{"formula": "rhombohedral KLaIn2Br6", "sg": "R3", "xc": "r²SCAN+rVV10", "volume of the unit cell (hexagonal axes) [Å³]": 1126, "number of formula units Z": 3, "volume per atom [Å³]": 37.55}